Calculated properties

DFT (PBEsol) run on LaFeRhSi2 [F222] finished: conventional cell volume (20 atoms) = 330.1 Å³
MACE-MPA-0 (machine-learned potential) run on L12-ordered Fe3Pt finished: cell volume V = 52.33 Å³, number of formula units Z = 1
DFT (r2SCAN) run on CdHg3S2Te2 [R3m] finished: cell volume V (hexagonal axes, 24 atoms) = 735.1 Å³
SevenNet-0 (machine-learned potential) run on Hg3SSeTe [Cm] finished: unit cell volume (12 atoms) = 377.9 Å³, volume per atom = 31.49 Å³